According to r2SCAN+U, AmMoO4 (C2/c) has a total magnetic moment per formula unit of 7.00 μB.
According to r2SCAN+rVV10, In2AsP (P-4m2) has a total spin moment of 0.00 μB per formula unit.
At the r2SCANh level, Ba24Mo7SeO48 (P-1) shows a magnetic moment of 0.00 μB/formula unit.
At the r2SCAN+D4 level, AlSi2Te (P-3m1) shows a total magnetic moment per formula unit of 0.00 μB.
At the r2SCAN meta-GGA level, Na4Au3Al (R3m) shows a magnetic moment of 0.00 μB per formula unit.
At the r2SCAN meta-GGA level, ScFeNi2C (P4/mmm) shows a net magnetic moment of 0.00 μB per formula unit.
According to r2SCAN meta-GGA, Cs2SrPbSn3 (P21/m) has a magnetic moment of 0.00 μB per formula unit.
At the r2SCAN+rVV10 level, Cu2ZnGeTe3Se (Cm) shows a total magnetic moment per formula unit of 0.00 μB.
According to PBEsol+SOC, AlB2-type CrB2 (P6/mmm) (remark: other calculations of this phase find no net moment) has a net moment per formula unit of 0.57 μB.
According to r2SCAN+rVV10, InMoS2 (P-3m1) has a magnetic moment of 0.00 μB/formula unit.
According to r2SCAN meta-GGA, CdZn4Se5 (I-4m2) has a magnetic moment per formula unit of 0.00 μB.
According to r2SCAN+rVV10, Bi2In2Se5 (R3m) has a total spin moment per formula unit of 0.00 μB.
At the r2SCAN meta-GGA level, Ni3Sb5 (Cmc21) shows a magnetic moment of 0.00 μB/formula unit.
At the r2SCAN meta-GGA level, RbAs (P212121) shows a net magnetic moment of 0.00 μB per formula unit.
According to r2SCAN+U, Na2Mn(CO3)2 (R-3) has a total magnetic moment per formula unit of 0.00 μB.
At the r2SCAN meta-GGA level, Fe3Cr12S20 (P-1) shows a net magnetic moment of 26.00 μB per formula unit.
According to r2SCAN+rVV10, Zr2S (P-3m1) has a total magnetic moment of 0.00 μB per formula unit.
At the r2SCAN meta-GGA level, Ta4VFe3 (Pmmm) shows a net magnetic moment of 0.00 μB/formula unit.
At the r2SCAN meta-GGA level, monoclinic LiErO2 (remark: 4f moments left out) shows a magnetic moment per formula unit of 0.00 μB.
According to GGA-PBEsol, TiZrN2 (P-6m2) has a total magnetic moment of 0.46 μB/formula unit.
According to r2SCAN meta-GGA, V3WCr4 (P4/mmm) has a total magnetic moment per formula unit of 0.00 μB.
According to r2SCAN+rVV10, MgGa2As2Se4 (R-3m) has a total spin moment of 0.00 μB per formula unit.
According to HSE06 hybrid DFT, C6H23N3NiO7Se (P-1) (remark: another spin order may be lower) has a net magnetic moment of 2.00 μB/formula unit.
According to r2SCAN+U, K2NiF4-type K2MnF4 has a magnetic moment of 0.00 μB/formula unit.
At the r2SCAN meta-GGA level, HoSc3Se (Cmcm) (remark: 4f moments left out) shows a total magnetic moment of 0.01 μB per formula unit.
At the r2SCAN meta-GGA level, Mg5Ag (P-6m2) shows a total spin moment of 0.00 μB/formula unit.
At the r2SCAN meta-GGA level, Li4InOsO6 (C2) shows a magnetic moment of 0.00 μB/formula unit.
At the r2SCAN meta-GGA level, TaNi2 (I4/mmm) shows a magnetic moment of 0.00 μB/formula unit.
According to HSE06+D3(BJ), VMoSe3Te (P3m1) has a magnetic moment of 1.01 μB per formula unit.
At the r2SCAN meta-GGA level, Mn8Co16Si7B (Fm-3m) shows a net magnetic moment of 39.00 μB per formula unit.
At the r2SCAN+rVV10 level, CaCu2P2 (I4/mmm) shows a magnetic moment of 0.00 μB/formula unit.
According to OFR2, γ-TiAl has a total magnetic moment per formula unit of 0.00 μB.